Crystal	Space group	Theory	Result
orthorhombic Mg2NiO4	Imma, orthorhombic	r²SCAN+U	stiffness matrix element C11 314 GPa; stiffness matrix element C12 66.4 GPa; stiffness matrix element C13 123 GPa; stiffness matrix element C22 255 GPa; stiffness matrix element C23 138 GPa; stiffness matrix element C33 224 GPa
rhombohedral Sc3TiRu4	R-3m, rhombohedral	DFT (r2SCAN)	stiffness matrix element C11 257 GPa; stiffness matrix element C12 117 GPa; stiffness matrix element C13 133 GPa; stiffness matrix element C33 239 GPa; stiffness matrix element C44 87.0 GPa; stiffness matrix element C14 23.1 GPa
AlSiAs3	Pnma	DFT (r2SCAN)	stiffness matrix element C44 51.9 GPa; stiffness matrix element C55 59.9 GPa; stiffness matrix element C66 47.1 GPa
orthorhombic Pu3Co	Cmcm, orthorhombic	DFT (r2SCAN)	stiffness matrix element C44 16.2 GPa; stiffness matrix element C55 25.7 GPa; stiffness matrix element C66 28.3 GPa